First-principles data

hexagonal Ga2Ru (P6222)
functional: GGA-PBE
cell volume (9 atoms): 130.0 Å³
volume per atom: 14.44 Å³

B2 PtSc (Pm-3m)
functional: HSE06+D3
cell volume (2 atoms): 33.74 Å³
volume per atom: 16.87 Å³

MnNbPt2 (P4/mmm)
functional: r2SCAN+rVV10
cell volume (4 atoms): 60.21 Å³

trigonal WPtSrO6 (P312)
functional: r²SCAN
cell volume (9 atoms): 127.2 Å³

trigonal GeSSe (P3m1)
functional: DFT-LDA
cell volume (Z = 2): 120.0 Å³

monoclinic Au5Fe3 (P2/m)
functional: PET-OMat-S (machine-learned potential)
cell volume: 128.7 Å³
number of atoms in the cell: 8

tetragonal Rb2TeCl2Br4 (I4/m)
functional: HSE
cell volume (Z = 2): 631.7 Å³

rock salt tin monophosphide (Fm-3m)
functional: SCAN
cell volume: 171.3 Å³
number of atoms in the cell: 8
volume per atom: 21.41 Å³

hexagonal LiGeP (P63mc)
functional: r²SCAN
cell volume: 112.8 Å³
number of atoms in the cell: 6
volume per atom: 18.80 Å³

monoclinic VZrS4 (Cm)
functional: r2SCAN+D3(BJ)
cell volume: 235.4 Å³
number of atoms in the cell: 12

tetragonal ordered Hg0.8Zn0.2S (I-4m2)
functional: PET-OMAD-S (machine-learned potential)
cell volume (20 atoms): 479.2 Å³
volume per atom: 23.96 Å³

tetragonal Ga4PAs3 (I-42m)
functional: DFT-LDA
cell volume: 347.7 Å³
number of formula units Z: 2
volume per atom: 21.73 Å³

cubic gallium(II) telluride (F-43m)
functional: DFT-LDA
cell volume (8 atoms): 267.0 Å³
volume per atom: 33.38 Å³

hexagonal GaScO3 (P63/mmc)
functional: r²SCAN
cell volume (10 atoms): 109.9 Å³
volume per atom: 10.99 Å³

monoclinic PtSiS3 (C2/m)
functional: SCAN+rVV10
cell volume: 418.0 Å³
number of atoms in the cell: 20
volume per atom: 20.90 Å³

tetragonal Pt4Rh (I4/m)
functional: SevenNet-l3i5 (machine-learned potential)
cell volume (10 atoms): 154.1 Å³

zinc blende beryllia
functional: r²SCAN
cell volume: 54.72 Å³
number of formula units Z: 4

orthorhombic Co5Si (Cmmm)
functional: r²SCAN
remark: doubtful
cell volume: 130.7 Å³
number of formula units Z: 2

wurtzite-stannite copper zinc silicon sulfide
functional: GGA-PBEsol
cell volume: 281.2 Å³
number of atoms in the cell: 16

hexagonal calcium hydroxide bromide (P63mc)
functional: r2SCAN+D3
cell volume (Z = 2): 136.1 Å³

monoclinic Sb2Ge2O7 (C2/m)
functional: r²SCAN
cell volume (Z = 2): 292.2 Å³

ZrRuCoAl (F-43m)
functional: MACE-MPA-0 (machine-learned potential)
cell volume (Z = 4): 236.7 Å³

Mn2Au4Pd3 (C2/m)
functional: HSE
remark: not the ground state
cell volume (18 atoms): 293.8 Å³

zinc-blende BePo (F-43m)
functional: r²SCAN
cell volume (8 atoms): 202.2 Å³
volume per atom: 25.28 Å³

rhombohedral Y8GeTe4S3 (R-3m)
functional: r2SCAN+rVV10
cell volume (hexagonal axes, Z = 3): 1219 Å³

hexagonal PdLuP (P-62m)
functional: r²SCAN
cell volume (Z = 3): 153.5 Å³

tetragonal ZnPtIrTa (I-4m2)
functional: r2SCAN+rVV10
cell volume: 118.7 Å³
number of atoms in the cell: 8

tetragonal Ba2Pb3SrB2N6 (I4mm)
functional: r²SCAN
cell volume (28 atoms): 534.2 Å³

Ga2CGe (P63/mmc)
functional: GGA-PBE
cell volume (Z = 2): 117.6 Å³

rhombohedral CdHgSTe (R3m)
functional: GGA-PBEsol
cell volume (hexagonal axes): 356.0 Å³
number of atoms in the cell: 12
volume per atom: 29.66 Å³

TlBiHg2Te4 (P-3m1)
functional: r2SCAN+rVV10
cell volume (8 atoms): 280.6 Å³
volume per atom: 35.08 Å³

orthorhombic Bi2Te2Se (Immm)
functional: r²SCAN
cell volume (Z = 2): 347.0 Å³